DFT results

compound & space group & functional & remark & bulk-to-shear modulus ratio & longitudinal wave speed cL [km s⁻¹] & transverse sound velocity [km s⁻¹] & mean acoustic wave velocity [km s⁻¹] & θD [K] & minimum lattice thermal conductivity κ_min [W/mK] \\
\hline
Sc₂TeO₆ & P4₂/mnm, no. 136 & r2SCAN & - & 1.97 & 8.05 & 4.43 & 4.94 & 646 & 1.8 \\
Sc₅Ge₄ & C2/m, no. 12 & r2SCAN & metallic, and in good metals electrons carry most of the heat & 1.49 & 5.96 & 3.55 & 3.93 & 433 & 1.0 \\
Sc3RhGa2AlGe2 & Amm2 & r2SCAN & metallic, and in good metals electrons carry most of the heat & 1.48 & 6.02 & 3.59 & 3.97 & 458 & 1.1 \\
SrCaRuO₄ & I4mm, no. 107 & r2SCAN & metallic, and in good metals electrons carry most of the heat & 2.06 & 6.89 & 3.74 & 4.17 & 526 & 1.4 \\
L11 NiCu & R3̄m, no. 166 & r2SCAN & metallic, and in good metals electrons carry most of the heat & 2.39 & 5.69 & 2.95 & 3.30 & 443 & 1.3 \\
Mg₂ZrNi₉ & R3̄m, no. 166 & r2SCAN & metallic, and in good metals electrons carry most of the heat & 2.15 & 6.03 & 3.23 & 3.61 & 462 & 1.3 \\
Lu₂Zn₁₇ & R3̄m, no. 166 & r2SCAN & metallic, and in good metals electrons carry most of the heat & 1.59 & 4.62 & 2.70 & 3.00 & 361 & 0.91 \\
Zr₆OS & R3̄, no. 148 & r2SCAN & metallic, and in good metals electrons carry most of the heat & 2.47 & 5.51 & 2.82 & 3.16 & 347 & 0.85 \\